Calculated properties

La10Ge3Te3 (P-62m) by r²SCAN → unit cell volume 502.4 Å³, number of atoms in the cell 16
Co4FePtNi12 (P-1) by EAM (force field) → unit cell volume (18 atoms) 199.2 Å³, volume per atom 11.06 Å³
KIrO4 (I4_1/a) by r²SCAN → unit cell volume 407.5 Å³, number of atoms in the cell 24
Mn5As4 (Cmc2_1) by r²SCAN → unit cell volume (36 atoms) 623.9 Å³
tetragonal spinel cadmium manganite by r²SCAN → unit cell volume 333.5 Å³, number of atoms in the cell 28, volume per atom 11.91 Å³
MoFeIrGe (F-43m) by rSCAN (remark: not the ground state) → unit cell volume (16 atoms) 221.7 Å³, volume per atom 13.86 Å³
Ru2TiGe (Fm-3m) by GGA-PBEsol → unit cell volume 217.4 Å³, number of formula units Z 4
ErBi2O4Cl (P4/mmm) by HSE → unit cell volume (8 atoms) 132.0 Å³, volume per atom 16.50 Å³
Ni8GeSi7 (Pm) by PET-OMat-S (machine-learned potential) → unit cell volume 197.0 Å³, number of formula units Z 1
Co2Ti10CN4I3 (P-4m2) by r²SCAN → unit cell volume 710.4 Å³, number of formula units Z 2
lanthanum platinum borocarbide (I4/mmm) by r²SCAN+rVV10 → unit cell volume 160.8 Å³, number of atoms in the cell 12
SnSi3 (R3m) by SevenNet-0 (machine-learned potential) → unit cell volume (hexagonal axes) 281.4 Å³, number of formula units Z 3